Formula  Space group  Method  Result
TmMnB3C  Pbam  DFT-PBE  unit cell volume 217.0 Å³; number of formula units Z 4
Pb2Sn2S3Se  Pm, no. 6  DFT-PBEsol  unit cell volume 202.6 Å³; number of formula units Z 1
Rb2AgSbCl6  Fm-3m  DFT-PBEsol  unit cell volume (Z = 4) 1158 Å³
CdHg2Zn2Te5  Imm2, no. 44  Stillinger-Weber (force field)  unit cell volume 630.3 Å³; number of formula units Z 2
Ca2CeO2F4  P-3m1, no. 164  r2SCAN+rVV10  unit cell volume (9 atoms) 119.2 Å³
Ru2Pt  P-6m2, no. 187  vdW-DF3-opt1  unit cell volume (6 atoms) 84.52 Å³
Al4W2Mo3  P-3m1, no. 164  DFT-PBEsol  unit cell volume 135.8 Å³; number of formula units Z 1
CsAgF4  C2/m  DFT-r2SCAN  unit cell volume 267.8 Å³; number of atoms in the cell 12
LaPdAs  F-43m  DFT-r2SCAN  unit cell volume (Z = 4) 287.9 Å³; volume per atom 23.99 Å³
zinc-blende SiGe  F-43m  DFT (LDA)  unit cell volume 169.3 Å³; number of formula units Z 4; volume per atom 21.16 Å³
FeCr3O6  R3  r2SCAN+U  unit cell volume (hexagonal axes) 295.2 Å³; number of atoms in the cell 30
In3Al2NAs4  R3m, no. 160  GFN1-xTB (tight binding)  unit cell volume (hexagonal axes, 30 atoms) 670.6 Å³; volume per atom 22.35 Å³